compound, symmetry, theory, remark, result
TaPd, "P4/nmm, tetragonal", DFT-LDA, -, unit cell volume (Z = 2) 63.00 Å³
Cu2SiS3, "P21/c, monoclinic", r2SCAN meta-GGA, -, volume of the unit cell (Z = 4) 440.9 Å³; volume per atom 18.37 Å³
Si8CGe7, "Amm2, orthorhombic", DFT (PBEsol), -, conventional cell volume 630.3 Å³; number of atoms in the cell 32; volume per atom 19.70 Å³
AuCu3-type UIn3, -, rVV10, not the ground state, unit cell volume (4 atoms) 103.0 Å³
ZnNiCo3O8, P-1, r2SCAN+U, -, cell volume V (Z = 1) 131.6 Å³; volume per atom 10.12 Å³
CaRu2Ga2C, P4/mmm, r2SCAN meta-GGA, -, unit-cell volume 92.82 Å³; number of atoms in the cell 6
HfAlCSi, "R3m, rhombohedral", DFT (PBE), -, "volume of the unit cell (hexagonal axes, 12 atoms) 172.8 Å³; volume per atom 14.40 Å³"
TaC, "P63/mmc, hexagonal", revPBE, -, unit cell volume (Z = 2) 53.28 Å³; volume per atom 13.32 Å³
CoB, "Cmcm, orthorhombic", HISS, -, unit cell volume (Z = 4) 58.92 Å³; volume per atom 7.365 Å³
La4Hf3ZrGe4, "C2/m, monoclinic", HSE06 hybrid DFT, -, conventional cell volume 610.6 Å³; number of atoms in the cell 24
In4Te2SeS, R3m, HSE06+D3, -, unit cell volume (hexagonal axes) 771.9 Å³; number of formula units Z 3; volume per atom 32.16 Å³
RbNbO3, "P4mm, tetragonal", SevenNet-l3i5+D3(BJ) (machine-learned potential), -, cell volume (Z = 1) 83.57 Å³
BiSb3Se6, "P21/m, monoclinic", r2SCAN+rVV10, -, cell volume (20 atoms) 568.2 Å³; volume per atom 28.41 Å³
quadruple perovskite CaCu3Fe4O12, "Im-3, cubic", r2SCAN+U, -, cell volume V (Z = 2) 396.4 Å³
Au2AgInSn, "P-6m2, hexagonal", DFT (PBE), -, unit cell volume 233.3 Å³; number of formula units Z 2
Al5NPAs3, "R3m, rhombohedral", PET-MAD-S 1.6 (machine-learned potential), -, "cell volume V (hexagonal axes, 30 atoms) 591.9 Å³"